Formula, Space group, System, Method, Class margin from G₀W₀ quasiparticle energies [eV], Signed inversion gap at the G0W0 level (negative when bands are inverted) [eV], Lasting inversion energy from one-shot GW [eV]
BiSnTe, "P-3m1, no. 164", start: HSE06, G0W0@HSE06 with spin-orbit coupling, 0.39, -1.12, -0.39